With DFT-PBE, we obtain for tetragonal B4 Co1 Fe1 Mo4 (#83) (remark: another spin order may be lower) a magnetic moment of 2.00 μB per formula unit.
Calculations on orthorhombic Co1 Mn1 Pt6 (#25) with DFT (r2SCAN) (remark: another spin order may be lower) yield a magnetic moment of 7.8 μB per formula unit.
Calculations on orthorhombic Mo1 O3 Sm1 (#62) with DFT (r2SCAN) (remark: 4f moments left out) yield a magnetic moment of 0.00 μB per formula unit.
Calculations on Sr2TiRuO6 (Fm-3m) with hybrid DFT (HSE06) yield a magnetic moment of 2.0 μB per formula unit.
Calculations on monoclinic Hf3 Na1 Te6 (#12) with r2SCAN+rVV10 yield a magnetic moment of 0.00 μB per formula unit.
With DFT (r2SCAN), we obtain for monoclinic Cr4 Na1 S8 V1 (#8) a magnetic moment of 0.00 μB per formula unit.
Calculations on VSn3Se8 (P2/m) with hybrid DFT (HSE06) (remark: another spin order may be lower) yield a magnetic moment of 1.24 μB per formula unit.
With rMS-RPBEl, we obtain for trigonal S2 Se2 Sn1 V1 (#164) (remark: another spin order may be lower) a magnetic moment of 1.04 μB per formula unit.
Calculations on NaBiO2 (Cc) with HSE06+D3 yield a magnetic moment of 0.00 μB per formula unit.
Calculations on monoclinic Au2 Cu1 La2 (#12) with DFT (r2SCAN) yield a magnetic moment of 0.00 μB per formula unit.
With revTPSS, we obtain for ZnCr2O4 (Fd-3m) (remark: in its own antiferromagnetic order) a magnetic moment of 0.00 μB per formula unit.
Calculations on monoclinic Cu1 H12 I4 N4 (#12) with r2SCAN+rVV10 yield a magnetic moment of 1.00 μB per formula unit.
With hybrid DFT (HSE06), we obtain for trigonal Ba3 Bi2 Mn1 O9 (#164) (remark: other calculations of this phase find no net moment) a magnetic moment of 3.30 μB per formula unit.
Calculations on monoclinic O4 Sn1 Zr1 (#15) with r2SCAN+rVV10 yield a magnetic moment of 0.00 μB per formula unit.
With DFT (r2SCAN), we obtain for cubic Cu4 Mn1 Sn1 (#216) a magnetic moment of 0.00 μB per formula unit.
Calculations on BeZnSi2P4 (I-42m) with DFT (r2SCAN) yield a magnetic moment of 0.00 μB per formula unit.